Computed values

| compound | symmetry | method | result |
|---|---|---|---|
| palladium(001)/rutile-structured titanium dioxide (110) | - | r2SCAN+rVV10 | spacing 1.83 Å |
| C26H22CuN4O10 | P-1 | r2SCAN+rVV10 | magnetisation 0.019 T |
| BaAl2SiS6 | P1 | DFT-r2SCAN | electron Frohlich coupling 2.26; electron polaron binding 55 meV; electron polaron mass 0.69 m_e; hole Frohlich coupling 4.42; hole polaron binding 111 meV; hole polaron mass 6.0 m_e |
| platinum(111)/ZrO2-terminated barium zirconate (001) | - | r2SCAN+rVV10 | spacing 2.27 Å |